[r²SCAN, harmonic, at constant volume] BiGaO3 (space group Pcca): constant-volume heat capacity at 298 K (r2SCAN, harmonic approximation) = 99.5 J/(mol K)
[r2SCAN meta-GGA] intermetallic FeNi₂Pd₈ (space group C2/m): E_above_hull = 33 meV atom⁻¹, cohesive energy per atom = 4.31 eV atom⁻¹, D(EF) = 0.75 per eV per atom, bare electronic specific heat coefficient γ = 19.4 mJ/(mol K²), mass per unit volume = 10.97 g/cm3